r2SCAN meta-GGA gives BiNbO4 [C2/c] a unit cell volume (24 atoms) of 316.6 Å³.